DFT results

| compound | symmetry | method | result |
|---|---|---|---|
| pseudobrookite-type Sc₂TiO₅ | - | r2SCAN | unit cell volume 402.6 Å³; number of formula units Z 4 |
| CuInSnGeAs4 | I-4 | r2SCAN | unit cell volume 397.8 Å³; number of formula units Z 2 |
| HfNb₄ | #166 | HSE06 | unit cell volume (hexagonal axes, Z = 3) 280.4 Å³ |
| AgGaSTe | #24 | PBEsol | unit cell volume 399.5 Å³; number of atoms in the cell 16 |